triclinic Sr4Ag2HgCd3V6O24 (P1, no. 1); HSE; calculated band gap: 3.53 eV
monoclinic Na2SbBr5 (C2, no. 5); r²SCAN+rVV10; calculated band gap: 1.57 eV
monoclinic thallium cerium copper selenide (Tl2CeCu2Se4) (C2/m, no. 12); HSE; calculated band gap: 1.16 eV
hexagonal scandium molybdenum tin nitride (ScMoSnN) (P63mc, no. 186); WC; calculated band gap: 0.00 eV
orthorhombic PbIn2Te2Se2 (Cccm, no. 66); HSE; calculated band gap: 1.78 eV
orthorhombic CoSCl (Pmmn, no. 59); HSE; calculated band gap: 1.18 eV
monoclinic rubidium potassium indium oxide (Rb4K2In2O5) (C2/m, no. 12); r²SCAN; calculated band gap: 2.01 eV
tetragonal cesium zinc fluoride (Cs2ZnF4) (I4/mmm, no. 139); HSE; calculated band gap: 6.94 eV
orthorhombic lanthanum yttrium oxide (LaY2O4) (Cmcm, no. 63), -1.5% biaxial strain in the (001) plane; HSE; calculated band gap: 0.00 eV
trigonal sodium thallium magnesium chloride (NaTlMgCl6) (P-31c, no. 163); HSE; calculated band gap: 3.74 eV
orthorhombic sodium aluminum bromide (NaAlBr4) (Pnma, no. 62); HSE; calculated band gap: 5.51 eV
monoclinic barium yttrium silver sulfide (BaYAgS3) (P21/m, no. 11); r²SCAN+rVV10; calculated band gap: 1.36 eV